1. hexagonal La2O2S in P-3m1, temperature: 300, grain: 20, mass of: O, mass: 4.0: Boltzmann equation in r2SCAN, with O's mass set to 4 mean phonon thermal conductivity κ_ph for 20 nm grains at room temperature from the Boltzmann transport equation with r2SCAN force constants and an altered mass for one atomic species 4.85 W/(m·K)